Computed values

HSE06 run on Cu2ZnGeTeSe3 (No. 1) (remark: doubtful: it includes the strain energy of another functional's geometry) finished: mixing enthalpy with respect to I-4 Cu2ZnGeTe4 and I-4 Cu2ZnGeSe4 = 12.24 meV/atom